CsHgTlCl₆ (No. 149); HSE06; formation enthalpy: -1.0 eV per atom
GaAl₃P₂As₂ (No. 160); PBEsol+D3; formation enthalpy: -0.5 eV per atom
Ca₂Mn₃O₈ (No. 12); r2SCAN+U; formation enthalpy: -2.4 eV per atom
KNaTl₂I₄ (No. 10); r2SCAN+rVV10; formation enthalpy: -1.1 eV per atom